r2SCAN+rVV10 predicts that the 119Sn Mössbauer spectrum of manganese tin selenide MnSn4Se5 in No. 79 has a chemical isomer shift of tin relative to SnO2 or CaSnO3 of 3.68 mm/s, a Sn Mössbauer ΔEQ of 0.17 mm/s and a Vzz(Sn) of -1.85 ×10²¹ V/m².
r2SCAN+rVV10 gives the 119Sn Mössbauer spectrum of BaSnBi intermetallic in No. 63 a chemical isomer shift of tin relative to SnO2 or CaSnO3 of 2.74 mm/s, a Sn Mössbauer ΔEQ of 1.75 mm/s, a Vzz(Sn) of -21.0 ×10²¹ V/m² and a η of the EFG at Sn of 0.18.